Simulation summary

formula	symmetry	theory	result
KAg3Br4	Pm-3m	r2SCAN+rVV10	conventional cell volume 206.7 Å³; number of atoms in the cell 8; volume per atom 25.84 Å³
RbKNaP	P63mc	PBEsol	volume of the conventional unit cell 251.5 Å³; number of atoms in the cell 8
Mg3ZnO4	Pm-3m	revPBE+U	cell volume V 77.67 Å³; number of formula units Z 1
BiSn2Te3	Cmcm	vdW-DF-cx	unit cell volume 736.3 Å³; number of formula units Z 4
CaLa2ZrAs4	P2/m	r2SCAN+rVV10	cell volume V 207.0 Å³; number of formula units Z 1
tin nitride (Sn3N4)	P31c	PET-OMat-S (machine-learned potential)	unit cell volume 486.6 Å³; number of atoms in the cell 28
dhcp aluminum	-	EAM (force field)	cell volume 66.87 Å³; number of atoms in the cell 4; volume per atom 16.72 Å³
Ca2Ni7P4	Pmn2_1	r2SCAN+rVV10	unit cell volume (Z = 2) 340.9 Å³
K2SnGeCl6	Pm	r2SCAN	cell volume 300.6 Å³; number of formula units Z 1
In2AlN3	Immm	PBEsol	volume of the unit cell 134.7 Å³; number of atoms in the cell 12
EuTiN2	R-3m	r2SCAN	cell volume V (hexagonal axes, 12 atoms) 146.8 Å³
BeZn2Te3	Imm2	SevenNet-0 (machine-learned potential)	unit cell volume 326.6 Å³; number of formula units Z 2
BaYLiTe3	P2_1/m	r2SCAN	unit cell volume (Z = 2) 409.5 Å³; volume per atom 34.13 Å³
Ca2ThNpAs4	P2/m	r2SCAN+rVV10	volume of the conventional unit cell (Z = 1) 212.3 Å³
tellurium trioxide (TeO3)	P-42_1c	MACE-MPA-0+D3(BJ) (machine-learned potential)	volume of the unit cell 403.6 Å³; number of atoms in the cell 32
α-hafnium	-	MACE-MPA-0 (machine-learned potential)	unit cell volume (2 atoms) 44.84 Å³; volume per atom 22.42 Å³
AcTlSe2	R-3m	PBEsol	unit cell volume (hexagonal axes) 394.8 Å³; number of atoms in the cell 12
NaLi5O6	R32	PBEsol	cell volume V (hexagonal axes) 331.2 Å³; number of formula units Z 3; volume per atom 9.200 Å³
LiZrNO	P-6m2	rMS-RPBEl	volume of the conventional unit cell (4 atoms) 49.54 Å³; volume per atom 12.39 Å³
Li3AuS2	Ibam	PBE	unit cell volume 415.9 Å³; number of formula units Z 4
Sc4O4S3	Amm2	r2SCAN+rVV10	unit cell volume (Z = 2) 307.8 Å³
Mg4TeSe3	R-3m	r2SCAN+rVV10	volume of the conventional unit cell (hexagonal axes) 520.3 Å³; number of formula units Z 3
TaW2N5	P2_1/c	r2SCAN	unit cell volume 330.6 Å³; number of formula units Z 4
MgZn3S2Se2	C2	LDA	volume of the conventional unit cell 338.0 Å³; number of atoms in the cell 16